Computed values

Crystal & Theory & Remark & Result \\
\hline
67.5TiO2–32.5Al2O3 glass (mol%) & r2SCAN+rVV10 & a learned potential made the glass; this method failed its lab check; its conductivities tend to be low & Allen-Feldman thermal conductivity at 100 K 0.544 W m-1 K-1; Allen-Feldman thermal conductivity at 150 K 0.844 W m-1 K-1; Allen-Feldman thermal conductivity at 200 K 1.07 W m-1 K-1; Allen-Feldman thermal conductivity at 250 K 1.24 W m-1 K-1; Allen-Feldman thermal conductivity at 400 K 1.51 W m-1 K-1; Allen-Feldman thermal conductivity at 500 K 1.60 W m-1 K-1 \\
61Al2O3–27La2O3–12Nb2O5 glass (mol%) & r2SCAN+rVV10 & a learned potential made the glass; this method failed its lab check; its conductivities tend to be low & Allen-Feldman thermal conductivity at 600 K 1.11 W m-1 K-1 \\
25La2O3–43.7SrO–21.2ZrO2–10HfO2 glass (mol%) & r2SCAN+rVV10 & a learned potential made the glass; this method failed its lab check; its conductivities tend to be low & Allen-Feldman thermal conductivity at 100 K 0.421 W m-1 K-1; Allen-Feldman thermal conductivity at 150 K 0.544 W m-1 K-1; Allen-Feldman thermal conductivity at 200 K 0.624 W m-1 K-1; Allen-Feldman thermal conductivity at 250 K 0.676 W m-1 K-1; Allen-Feldman thermal conductivity at 400 K 0.752 W m-1 K-1; Allen-Feldman thermal conductivity at 500 K 0.773 W m-1 K-1 \\
amorphous Si84Zr16 oxynitride with 79% N & r2SCAN+rVV10 & a learned potential made the glass; this method failed its lab check; its conductivities tend to be low & Allen-Feldman thermal conductivity at 100 K 0.416 W m-1 K-1; Allen-Feldman thermal conductivity at 150 K 0.652 W m-1 K-1; Allen-Feldman thermal conductivity at 200 K 0.837 W m-1 K-1; Allen-Feldman thermal conductivity at 250 K 0.977 W m-1 K-1; Allen-Feldman thermal conductivity at 400 K 1.23 W m-1 K-1; Allen-Feldman thermal conductivity at 500 K 1.32 W m-1 K-1 \\